- CuAuSe2 (C2/m): r2SCAN+rVV10 interband ε2 (3 eV) 3.6, interband ε2 (5 eV) 11
- CrNi6Rh (Fmmm): DFT-r2SCAN elastic constant (C11) 353 GPa, elastic constant (C12) 159 GPa, elastic constant (C13) 81.7 GPa, elastic constant (C22) 289 GPa, elastic constant (C23) 166 GPa, elastic constant (C33) 338 GPa